Calculated properties

compound	space group	method	real relative permittivity (n² − k²) at 633 nm	Im(ε) at 633 nm
Pd2PtAu	R-3m, #166	r²SCAN	-15	20
YNiGaAl3	Cmcm, #63	r²SCAN	-0.95	24
Sr3In4Sn2	C2/m	r²SCAN	8.7	28
Hf2Pd3Cu4	C2/m, #12	r²SCAN	7.5	18
Ti2V3Mn	R-3m	r²SCAN	-0.60	40
LaScS2	R-3m, #166	r²SCAN	-4.1	2.3
Zr2ZnGa	P2_1/m, #11	r²SCAN	3.6	13
YRhIn	P-62m	r²SCAN	1.0	13
Ti4Co3Ni	R-3m, #166	r²SCAN	7.3	16
CaNi2Ga2B	P4/mmm, #123	r²SCAN	3.0	13
KCrCl2F	P4/mmm, #123	r2SCAN+U	4.1	1.6
Sr2Au3AlSn4	P-4m2	r²SCAN	1.9	21
Ag6AuZn5	Immm	r²SCAN	-14	6.2
ordered Hf2BiAs0.5P0.5	P-3m1, #164	r²SCAN	5.4	15
ZrBi3	Cmcm	r2SCAN+rVV10	1.4	30
Hf3Mo2Au	P4/mmm, #123	r²SCAN	-3.2	14